Task: estimate the GGA-PBEsol result for Ti3Pt in Pm-3n.
Answer: unit cell volume (Z = 2) 123.6 Å³

Task: estimate the r²SCAN result for K$_3$BrO in Pm-3m.
Answer: unit cell volume (Z = 1) 140.3 Å³

Q: What does HSE give for MgLi$_2$SnS$_4$ in P-42m?
A: The unit cell volume (Z = 1) is 176.1 Å³ and the volume per atom is 22.02 Å³.

Task: estimate the r²SCAN result for Sr$_3$Au$_4$Al$_4$ in Immm.
Answer: unit cell volume 489.5 Å³ and number of formula units Z 2